First-principles data

Compound & Symmetry & Method & Electronic permittivity by r2SCAN \\
\hline
OsTeSe & P213 & r2SCAN & 16.05 \\